DFT results

Compound; Space group; Case; Method; Surface electron affinity (EA) [eV]
LaFeN₂(011̄2) slab; P3₁21; N termination above N and FeN, from the bulk band edges; r²SCAN; 2.86